PBEsol gives trigonal strontium bismuth oxide SrBi2O6 (space group P-31m, #162) a unit-cell volume of 144.1 Å³ and a number of atoms in the cell of 9.
r2SCAN predicts that tetragonal CuAl4Sb3Te2 (space group I-4m2, #119) has a unit-cell volume of 572.8 Å³ and a number of atoms in the cell of 20.
r2SCAN predicts that hexagonal scandium manganese phosphide ScMnP (space group P-62m, #189) has a cell volume V of 138.2 Å³ and a number of formula units Z of 3.
MACE-MPA-0 (machine-learned potential) gives monoclinic cobalt iridium nickel silicide CoIr2NiSi4 (space group Pm, #6) a unit cell volume of 106.3 Å³ and a number of atoms in the cell of 8.